DFT results

formula & symmetry & theory & L* value & redness (a*) & b* (CIELAB color) & chroma C* \\
\hline
HfNi$_4$Pd & F$\bar{4}$3m, No. 216 & DFT-r2SCAN & 82 & 0.00 & 7 & 7 \\
Pd2PtZn & P4/mmm & DFT-r2SCAN & 82 & 1 & 4 & 4 \\
ScFeCo4 & F-43m & DFT-r2SCAN & 81 & 3 & -1 & 3 \\
HfSiV & P4/nmm, No. 129 & DFT-r2SCAN & 79 & -1 & 2 & 2 \\